DFT results

## Fe3(HPO4)4·4H2O (P21/c)
r2SCAN+U results
Neel temperature: 12 K
mean field temperature: 19 K
Curie Weiss temperature: -22 K
magnon bandwidth: 2.3 meV
fastest magnon speed: 1.4 km/s
slowest magnon speed: 0.46 km/s
lab value: Fe3(PO3OH)4(H2O)4 (phase not stated): Néel temperature 12 K (magnetic susceptibility)

## Pu3F8 (Pm-3m)
r2SCAN+U results
site moments (Pu): 4.75 μB

## Nd2SnS5 (Pbam), T/K = 300
r2SCAN meta-GGA results
lattice thermal conductivity: 2.8 W/(m K)
isotopically pure lattice thermal conductivity: 2.8 W/(m K)
lattice thermal conductivity in 100 nm grains: 2.2 W/(m K)
lattice thermal diffusivity: 1.6 mm²/s
isochoric heat capacity: 1.73 MJ/(m³ K)
heat capacity weighted anharmonic linewidth percent of frequency: 2.2

## Cd2GeSiP4 (I-4), As on Si's site
r2SCAN with HSE06 band edges results
transition level above valence band (+1/0): 1.38 eV
transition level below conduction band (+1/0): 0.70 eV
transition level above valence band (0/-1): 1.65 eV
transition level below conduction band (0/-1): 0.43 eV

## In2Al2SbAs3 (P-4m2), +1.5% uniaxial strain along [001], other dimensions held
r2SCAN meta-GGA results
lowest optical phonon at the zone centre (negative if imaginary): 40.80 cm⁻¹

## rhombohedral diarsenic tritelluride, ε_biax = +0.8% in the (0001) plane
rVV10 results
lowest optical phonon at the zone centre (negative if imaginary): -54.00 cm⁻¹

## BaNiPuSe3 (Cmcm)
r2SCAN+rVV10 results
electrons per atom (filled shells, Ba 5p): 6.0
band centre from the Fermi level (filled shells, Ba 5p): -13.61 eV
electrons per atom (filled shells, Ni 3d): 8.8
band centre from the Fermi level (filled shells, Ni 3d): -1.59 eV
electrons per atom (filled shells, Pu 6d): 2.4
electrons per atom (filled shells, Pu 5f): 5.3

## K6Na3GaP4 (P63/mmc)
r2SCAN+rVV10 results
electron effective mass: 0.27 electron masses

## V(110) on BaO-ended BaTiO3(001) (cubic perovskite structure)
r2SCAN+rVV10 with HSE06 band edges results
remark: the interface didn't stay intact
electron barrier: -0.15 eV

## LaNiSi (P213)
r2SCAN meta-GGA results
field gradient Vzz (La): -2.85 ×10²¹ V/m²
field gradient's asymmetry (La): 0.00
quadrupole coupling size (La): 14.2 MHz
highest NQR line (La): 3.04 MHz
field gradient Vzz (Ni): 2.26 ×10²¹ V/m²
field gradient's asymmetry (Ni): 0.00

## Cs4Bi2CdCl12 (R-3m)
r2SCAN+rVV10 results
mean Bader charge (Cs): 0.89 e
mean Bader charge (Bi): 1.72 e
mean Bader charge (Cd): 1.23 e
mean Bader charge (Cl): -0.68 e

## Sc2HfSi (P42/n)
r2SCAN meta-GGA results
density: 5.91 g/cm³
energy above competing phases: 89 meV/atom
states at Fermi level: 0.98 per eV per atom

## CsMgIrCl6 (P312)
SevenNet-l3i5+D3(BJ) (machine-learned potential) results
formation energy: -1.40 eV per atom

## Pt2AgCuAl6 (P3m1)
r2SCAN meta-GGA results
formation energy: -0.58 eV per atom

## La2Pd6AuB (C2/m)
r2SCAN meta-GGA results
electrons per atom (filled shells, La 5d): 1.9
band centre from the Fermi level (filled shells, La 5d): -2.83 eV
electrons per atom (filled shells, La 4f): 0.2
band centre from the Fermi level (filled shells, La 4f): -2.50 eV
electrons per atom (filled shells, Pd 4d): 9.2
band centre from the Fermi level (filled shells, Pd 4d): -3.13 eV

## ScZn2Si2 (C2/m)
r2SCAN meta-GGA results
nearest neighbours (Si–Si): 2.42 Å
nearest neighbours (Zn–Si): 2.45 Å
nearest neighbours (Sc–Si): 2.81 Å

## interface of AlAs0.75P0.25 with Al0.0625Ga0.9375As, coherently strained to (001)-oriented GaAs
HSE06 + SOC results
electron barrier from the first layer into the second: 0.065 eV
hole barrier from the first layer into the second: -0.632 eV
calculated first layer's gap: 1.941 eV
calculated second layer's gap: 1.373 eV

## InNb3O9 (P21), (10-2)-oriented surface
DFT (PBEsol) results
surface energy: 0.71 J/m²

## BaPt2GeBi (P21/m), (010) surface, 9.3 Å film
HISS+SOC results
work function: 3.56 eV

## TiFe6Ga (Cmmm)
r2SCAN meta-GGA results
volume: 12.4 Å³ per atom

## a-Ge32Se44S24
r2SCAN meta-GGA results
remark: a learned potential made the glass
static dielectric constant: 7.350

## CsGeBiI6 (P312)
HSE06 hybrid DFT results
formation energy: -0.80 eV per atom

## Pt3Sn2 (Cmcm)
r2SCAN meta-GGA results
states at the Fermi level per eV per atom of its element (Pt 5d): 0.28
states at the Fermi level per eV per atom of its element (Sn 5s): 0.082
states at the Fermi level per eV per atom of its element (Sn 5p): 0.28

## TiWMn2 (Fm-3m)
r2SCAN meta-GGA results
mean energy of a set of vacancies: 2.47 eV

## Cu4Ag (P4/nmm)
r2SCAN meta-GGA results
permittivity at 633 nm (ε1): -12
permittivity at 633 nm (ε2): 6.9

## RbCaTiF6 (Imma)
r2SCAN+U shifted to the HSE06 gap results
onset of direct absorption at 1 per μm: 5.49 eV
calculated onset above band gap: 2.19 eV
onset of direct absorption at 10 per μm: 7.92 eV
direct absorption at 589 nm: 0.00 per μm
efficiency of an ideal solar cell 0.5 μm thick by direct absorption: 0.2 %

## TiFeCo2 (P4/mmm)
r2SCAN meta-GGA results
states at the Fermi level per eV per atom of its element (Ti 3d): 0.59
states at the Fermi level per eV per atom of its element (Fe 3d): 0.19
states at the Fermi level per eV per atom of its element (Co 3d): 0.13

## Ca2AlSi2 (Immm)
r2SCAN meta-GGA results
electrons per atom (filled shells, Al 3p): 2.6
band centre from the Fermi level (filled shells, Al 3p): -3.04 eV
electrons per atom (filled shells, Si 3p): 3.5
band centre from the Fermi level (filled shells, Si 3p): -2.65 eV

## YScAu4Ga2 (R-3m)
r2SCAN meta-GGA results
plasma frequency: 5.75 eV
rms Fermi velocity: 7.64 ×10⁵ m/s
resistivity times mean free path: 12.0 ×10⁻¹⁶ Ω m²
lowest plasma frequency: 5.42 eV
highest plasma frequency: 5.90 eV
resistivity times mean free path along best axis: 11.5 ×10⁻¹⁶ Ω m²

## KLi2As (R3m)
BLYP results
lowest optical phonon at the zone centre (negative if imaginary): 56.91 cm⁻¹

## RhGa4Al (I4/mcm)
r2SCAN meta-GGA results
states at the Fermi level: 0.42 per eV per atom

## WMo3Se2S6 (P3m1)
r2SCAN+rVV10 and r2SCAN results
remark: signs depend on the cell's orientation
piezoelectric strain coefficient (d15): -0.1 pC/N
piezoelectric strain coefficient (d22): 0.3 pC/N
piezoelectric strain coefficient (d31): 0.0 pC/N
piezoelectric strain coefficient (d33): -0.1 pC/N